{"formula": "C6H4CuN6O2", "sg": "P21/m", "xc": "r²SCAN+rVV10", "average self-force constant of Cu [N/m]": 209, "average self-force constant of C [N/m]": 836, "average self-force constant of O [N/m]": 413, "average self-force constant of N [N/m]": 610, "average self-force constant of H [N/m]": 236}
{"formula": "Mg1 Mn1 Te2", "sg": "P-4m2, No. 115", "xc": "r²SCAN+rVV10", "average self-force constant of Mg [N/m]": 81, "average self-force constant of Mn [N/m]": 90, "average self-force constant of Te [N/m]": 98}
{"formula": "elpasolite Rb2NaFeF6", "xc": "r²SCAN+U", "average self-force constant of Rb [N/m]": 43, "average self-force constant of Na [N/m]": 66, "average self-force constant of Fe [N/m]": 344, "average self-force constant of F [N/m]": 94}
{"formula": "RbPdAlF6", "sg": "Pnma", "xc": "DFT (r2SCAN)", "average self-force constant of Rb [N/m]": 23, "average self-force constant of Pd [N/m]": 227, "average self-force constant of Al [N/m]": 395, "average self-force constant of F [N/m]": 136}
{"formula": "SrCrTeO6", "sg": "P312", "xc": "DFT (r2SCAN)", "average self-force constant of Sr [N/m]": 94, "average self-force constant of Cr [N/m]": 443, "average self-force constant of Te [N/m]": 723, "average self-force constant of O [N/m]": 234}
{"formula": "Rb3 S1 Se2", "sg": "P-62m, No. 189", "xc": "r²SCAN+rVV10", "average self-force constant of Rb [N/m]": 33, "average self-force constant of Se [N/m]": 79, "average self-force constant of S [N/m]": 96}
{"formula": "Co1 O8 Sr4 Ta1", "sg": "Cmmm, No. 65", "xc": "r²SCAN+U", "average self-force constant of Sr [N/m]": 122, "average self-force constant of Co [N/m]": 438, "average self-force constant of Ta [N/m]": 560, "average self-force constant of O [N/m]": 194}
{"formula": "Heusler Co2MnSb", "sg": "Fm-3m", "xc": "DFT (r2SCAN)", "average self-force constant of Co [N/m]": 150, "average self-force constant of Mn [N/m]": 140, "average self-force constant of Sb [N/m]": 211}